DFT results

| Formula | Space group | Theory | Result |
|---|---|---|---|
| GaAuO2 | R-3m, #166 | r²SCAN | unit cell volume (hexagonal axes) 144.4 Å³; number of atoms in the cell 12; volume per atom 12.03 Å³ |
| RuMo | P-6m2, #187 | PBEsol | unit cell volume (Z = 1) 28.60 Å³; volume per atom 14.30 Å³ |
| Cr2KSi2O8 | Cm, #8 | r²SCAN | unit cell volume 256.6 Å³; number of atoms in the cell 26 |
| TaNb3In10 | Amm2 | r²SCAN | unit cell volume 605.1 Å³; number of formula units Z 2 |
| PdNb | Pmma, #51 | HSE06 | unit cell volume (Z = 2) 63.89 Å³; volume per atom 15.97 Å³ |
| SnZn2AgSr | Imm2, #44 | N12 | unit cell volume 222.4 Å³; number of atoms in the cell 10 |
| Hf3V3C2N4 | P3m1 | r²SCAN | unit cell volume 124.4 Å³; number of formula units Z 1 |
| C16H19NO3 | P-1, #2 | r2SCAN+rVV10 | unit cell volume (78 atoms) 666.1 Å³; volume per atom 8.540 Å³ |
| HgZnSr2O4 | P2/m, #10 | PBEsol | unit cell volume 155.0 Å³; number of formula units Z 1 |
| AgReF6 | R-3, #148 | WC | unit cell volume (hexagonal axes, 24 atoms) 334.2 Å³; volume per atom 13.93 Å³ |
| Hf3CeSi4 | Pm, #6 | PBEsol | unit cell volume 144.4 Å³; number of atoms in the cell 8 |
| silicon carbide | Imm2, #44 | r²SCAN | unit cell volume 90.64 Å³; number of atoms in the cell 8 |
| In4Se3S | R3m | SevenNet-l3i5+D3(BJ) (machine-learned potential) | unit cell volume (hexagonal axes) 694.2 Å³; number of atoms in the cell 24 |
| RuTi6TeSe | P-62m, #189 | PBEsol | unit cell volume 296.8 Å³; number of atoms in the cell 18 |
| Cu2Mg3O5 | I4/mmm, #139 | SevenNet-l3i5 (machine-learned potential) | unit cell volume 191.3 Å³; number of atoms in the cell 20 |
| SnPb2MgSe4 | C2/m, #12 | LDA | unit cell volume 402.3 Å³; number of formula units Z 2; volume per atom 25.15 Å³ |
| CaGe3Se4 | Pm, #6 | B3LYP | unit cell volume (Z = 1) 214.2 Å³ |
| CoRhScSi2 | I-4m2, #119 | PET-OMat-S (machine-learned potential) | unit cell volume (Z = 2) 147.3 Å³; volume per atom 14.73 Å³ |
| SOD-zinc oxide | - | r²SCAN | unit cell volume 173.8 Å³; number of atoms in the cell 12; volume per atom 14.48 Å³ |
| TaGe2 | P6222 | r2SCANh | unit cell volume (Z = 3) 143.2 Å³; volume per atom 15.91 Å³ |
| VNi2Pd | P4/mmm | SCAN+rVV10 | unit cell volume 47.93 Å³; number of atoms in the cell 4 |
| Pb3SnCa2Te6 | C2, #5 | HSE06 | unit cell volume (Z = 2) 808.6 Å³; volume per atom 33.69 Å³ |
| EuNa3F7 | Cm, #8 | r²SCAN | unit cell volume 315.3 Å³; number of formula units Z 2 |
| lanthanum copper oxysulfide | Cmme, #67 | PBEsol | unit cell volume 281.5 Å³; number of formula units Z 4 |
| Ag11CuSn4 | Fmm2 | PBE | unit cell volume (64 atoms) 1220 Å³ |
| SnBa3N | P63/mmc, #194 | r²SCAN | unit cell volume (Z = 2) 346.3 Å³; volume per atom 34.63 Å³ |
| Eu2BrClF2 | P4/nmm | r²SCAN | unit cell volume (12 atoms) 246.2 Å³; volume per atom 20.52 Å³ |
| MgFe2O5B | Pbam, #55 | r2SCAN+U | unit cell volume (Z = 4) 351.7 Å³; volume per atom 9.770 Å³ |
| AuRhMg4 | Cmmm, #65 | vdW-DF3-opt2 | unit cell volume 213.3 Å³; number of atoms in the cell 12 |
| Al3PtY4 | Pmm2, #25 | BEEF-vdW | unit cell volume 192.6 Å³; number of formula units Z 1 |
| tetragonal silver gallium sulfide | - | HSE06 | unit cell volume (Z = 4) 348.3 Å³ |
| Pr2O2BrCl | P4mm, #99 | r²SCAN | unit cell volume 121.0 Å³; number of atoms in the cell 6 |